Task: estimate the DFT-PBEsol result for PdCu2Cd2 [R-3m].
Answer: volume of the conventional unit cell (hexagonal axes) 228.5 Å³ and number of atoms in the cell 15

Q: What does DFT-r2SCAN give for Ba2ScBiSn2O9 [Cmmm]?
A: The cell volume (30 atoms) is 416.4 Å³ and the volume per atom is 13.88 Å³.

Q: What does PET-OMAD-S (machine-learned potential) give for Cu3Au-type Au₃Pd?
A: The unit-cell volume (4 atoms) is 65.05 Å³ and the volume per atom is 16.26 Å³.

Q: What does DFT-PBEsol give for B₃PSb₂ [No. 156]?
A: The unit cell volume (6 atoms) is 94.09 Å³ and the volume per atom is 15.68 Å³.

Q: What does vdW-DF2 give for Cd₃Cs₂Te₄ [No. 72]?
A: The cell volume is 1551 Å³ and the number of formula units Z is 4.

Q: What does DFT (LDA) give for Se₃Ta₂ [No. 11]?
A: The conventional cell volume (Z = 2) is 190.2 Å³.

Q: What does SCAN give for inverse spinel In₂MgS₄ [No. 74]?
A: The volume of the conventional unit cell is 618.2 Å³, the number of formula units Z is 4 and the volume per atom is 22.08 Å³.

Q: What does DFT-r2SCAN give for N₄Si₂W [No. 166]?
A: The unit cell volume (hexagonal axes, 42 atoms) is 445.6 Å³.

Q: What does DFT-PBE give for NaH [Fm-3m]?
A: The volume of the conventional unit cell (8 atoms) is 113.1 Å³.

Q: What does r2SCAN+rVV10 give for TaTi₅ [No. 189]?
A: The volume of the conventional unit cell (Z = 1) is 104.0 Å³.

Task: estimate the PET-OMat-S (machine-learned potential) result for HfN₇Ti₆ [No. 139].
Answer: unit cell volume 279.6 Å³, number of atoms in the cell 28 and volume per atom 9.987 Å³

Task: estimate the MACE-MPA-0 (machine-learned potential) result for Pb₄S₃Se [No. 221].
Answer: unit cell volume 224.4 Å³ and number of formula units Z 1

Task: estimate the optB88-vdW result for Cu₂O₅S₂Sc₂Sr₃ [No. 139].
Answer: cell volume 432.0 Å³ and number of formula units Z 2

Task: estimate the vdW-DF3-opt1 result for VAs2 [I4/mmm].
Answer: unit cell volume 92.20 Å³, number of atoms in the cell 6 and volume per atom 15.37 Å³

Q: What does DFT-r2SCAN give for SbTeY₂ [No. 12]?
A: The unit cell volume is 237.7 Å³ and the number of atoms in the cell is 8.

Task: estimate the PET-MAD-S 1.6 (machine-learned potential) result for MgSr [No. 221].
Answer: cell volume (Z = 1) 74.90 Å³

Q: What does MACE-MPA-0+D3(BJ) (machine-learned potential) give for Ga₈S₃Se₅ [No. 156]?
A: The unit cell volume (16 atoms) is 379.3 Å³.

Q: What does DFT-r2SCAN give for GdI₂O₄Re [No. 119]?
A: The cell volume (16 atoms) is 401.0 Å³.

Q: What does DFT-r2SCAN give for F₄NaTi [No. 60]?
A: The unit cell volume (Z = 4) is 315.1 Å³ and the volume per atom is 13.13 Å³.

Task: estimate the DFT-r2SCAN result for NbO₄Zr [No. 31].
Answer: unit-cell volume 148.8 Å³, number of formula units Z 2 and volume per atom 12.40 Å³

Task: estimate the HSE06+D3(BJ) result for Au₂Br₃Cl [No. 6].
Answer: unit cell volume (6 atoms) 162.4 Å³

Q: What does DFT-r2SCAN give for antifluorite Mg2Ge [Fm-3m]?
A: The cell volume V is 256.6 Å³ and the number of atoms in the cell is 12.

Q: What does PET-MAD-S 1.6 (machine-learned potential) give for MoP₄TaV₂ [No. 187]?
A: The unit cell volume (16 atoms) is 226.4 Å³ and the volume per atom is 14.15 Å³.

Q: What does PET-OMAD-S (machine-learned potential) give for C₄Ge₂Hf₃Pb₃ [No. 25]?
A: The unit cell volume (12 atoms) is 243.1 Å³.